## Ir5Ni in Cmmm, #65
SevenNet-l3i5 (machine-learned potential) results
energy of formation: 0.0 eV per atom

## ScNi2Sn in P63/mmc
r²SCAN results
plasma frequency: 4.26 eV
rms Fermi velocity: 4.38 ×10⁵ m/s
resistivity times mean free path: 12.5 ×10⁻¹⁶ Ω m²
lowest plasma frequency: 3.00 eV
highest plasma frequency: 4.77 eV
resistivity times mean free path along best axis: 10.2 ×10⁻¹⁶ Ω m²

## V12Fe3Co in Pmmm
r²SCAN results
mean Bader basin volume (V): 11.2 Å³
mean Bader basin volume (Fe): 16.1 Å³
mean Bader basin volume (Co): 16.2 Å³

## B2Ni5Sc in Immm, #71
r²SCAN results
unscreened plasma energy of free electrons: 4.35 eV
least unscreened plasma energy over polarisations: 3.22 eV
lowest plasmon: 18.98 eV
plasmonic quality −ε1/ε2 at 633 nm: 0.40
sunlight absorbed by an opaque piece: 35 %
daylight through a 10 nm film: 21 %

## PtC8H12S4 in P-1
r2SCAN+rVV10 results
nearest neighbours (C–H): 1.09 Å
nearest neighbours (C–C): 1.39 Å
nearest neighbours (C–S): 1.70 Å
nearest neighbours (Pt–S): 2.25 Å

## TiNbC2 in P4/mmm, (110) surface, ending in TiNbC2 over TiNbC2
r²SCAN results
outer atoms move out from slab middle (Nb): -0.12 Å
outer atoms move out from slab middle (C): 0.02 Å
outer atoms move out from slab middle (Ti): -0.12 Å

## KMg2ScS4 in P-3m1, gap: G0W0
the Bethe-Salpeter equation (on r2SCAN's bands, from G0W0's gap), with any spin-orbit correction results
photon energy of the first bright exciton, with its try's spin-orbit shift: 3.96 eV

## Ba3O6W in P21/c, #14
HSE06 results
electronic permittivity: 3.96
refractive index: 1.99
birefringence: 0.021
reflectance below the gap: 0.110
electronic polarisability: 20.1 Å³ per formula unit